| Compound | Symmetry | Case | Functional | Result | experimental value |
|---|---|---|---|---|---|
| MoMnP | Pnma | - | r²SCAN | atomic volume 13 Å³ per atom | - |
| NiZnSn8 | C222 | - | PBE | min. optical phonon freq. at Γ (imag. as negative) 29.95 1/cm | - |
| BaCa2GeF2 | P-3m1 | - | r²SCAN | density 3.53 g/cm^3; cohesion energy 4.37 eV per atom | - |
| K2Tl2V2O7 | P-3m1 | - | r²SCAN | separation ΔE between the top valence band and the next lower band at the hole band edge 0.89 eV; minimum energy separation to the next conduction band for states near the CBM 0.00 eV; minimum splitting between the top two valence bands near the VBM 0.79 eV | - |
| Cu3AlRh2O6 | C2/m | - | LDA | atomic volume 11 Å³ per atom | - |
| uranyl selenate (UO2(SeO4)) | P21/c | - | HSE06+D3 | computed energy gap 4.6 eV | - |
| ε-gallium selenide | - | - | r²SCAN | magnetic moment 0.0 μB per atom | - |
| KGaSn2S6 | P1 | - | r²SCAN | formation energy per atom -0.8 eV per atom | - |
| CaPtCd | Pnma | - | r²SCAN | Fermi speed 6.84 10⁵ m/s | - |
| WMn2B4 | Immm | - | r²SCAN | atomic volume 9 Å³ per atom | - |
| Ti2InN | P63/mmc | - | r²SCAN | density 6.47 g/cm^3; decomposition energy (negative if stable) -53 meV atom⁻¹; N(EF) 0.56 per eV per atom | density 6.54 g/cm³ (hexagonal, X-ray density) |
| hexagonal titanium diboride | - | at 4.5 GPa | PBEsol | volume change -1.641 % | - |
| platinum disulfide (PtS2) | - | 2D form, two layers, parallel, S over a deeper S | r2SCAN+D3(BJ)+SOC | interlayer binding energy of the bilayer 0.387 J/m^2 | - |
| Ni9H | P-3m1 | double counting: fixed, kelvin: 600 | PBEsol+DMFT at 600 K with a fixed double counting, paramagnetic | DMFT-calculated electronic gap of the paramagnet 0.0 eV; mass enhancement m*/m from DFT+DMFT 2.0; DMFT Sommerfeld coefficient per mole of formula units 157.9 mJ/(mol K²); maximum single-axis long-lived local moment of the paramagnetic phase from DMFT 0.3 μ_B; largest DMFT instantaneous local moment m_inst along the spin quantisation axis 1.04 μ_B | - |
| Ni3CoO6 | R3 | - | r2SCAN+U | largest site-resolved magnetic moment 1.45 μ_B; magnetisation μ0M 0.39 T; absolute value of the spin polarization at EF 100 %; energy by which FM order is favored over the best competing order 38 meV per magnetic atom | - |
| KNaSn2O3 | Cm | - | PBEsol | formation energy per atom -1.4 eV per atom | - |